Ca4Ag3 in R-3m, No. 166 was studied in DFT-r2SCAN, where its atomic volume equals 28.4 A^3/atom. Hg vacancy in wurtzite-stannite Cu2HgGeS4 in Pmn21 (in the growth that favours it most) was studied in r2SCAN with HSE06 band edges (remark: further charges may be stable), where its formation energy with the Fermi level at midgap equals 1.13 eV.